DFT results

Calculations on VRu3B (space group Pm-3m) with MS1 yield a unit cell volume (5 atoms) of 63.24 Å³.